Computed values

| formula | symmetry | theory | remark | LO phonon at Γ [cm⁻¹] | observed |
|---|---|---|---|---|---|
| wurtzite CdS | P6_3mc, #186 | r²SCAN+rVV10 | the highest of several in any direction | 298 | zone-centre LO phonon = 303.6 cm⁻¹ (wurtzite, single crystal, 77 K, A1, Raman scattering) |